Computed values

## Sc₂Zr₂C₃Cl₂ (space group P3̄m1)
r2SCAN+rVV10 results
cell volume (9 atoms): 140.3 Å³
volume per atom: 15.59 Å³

## Ba₈NiAu₃ (space group C222)
r2SCAN meta-GGA results
cell volume (24 atoms): 1161 Å³

## Ba3InO4F (space group I4/mcm)
r2SCAN meta-GGA results
volume of the unit cell (Z = 4): 653.2 Å³

## SiGe₅P₈ (space group Pm)
r2SCAN meta-GGA results
cell volume: 318.6 Å³
number of atoms in the cell: 14

## VPd₄Ag (space group Pmmm)
r2SCAN meta-GGA results
volume of the unit cell (Z = 1): 90.24 Å³

## AgGa₄AlSe₈ (space group P4̄2m)
GGA-PBEsol results
unit cell volume (14 atoms): 338.5 Å³
volume per atom: 24.18 Å³

## YScAuAg (space group F4̄3m)
r2SCAN+D3(BJ)-ATM results
cell volume: 339.9 Å³
number of formula units Z: 4

## FeSeO4 (space group Cmcm)
r2SCAN+U results
cell volume (24 atoms): 303.1 Å³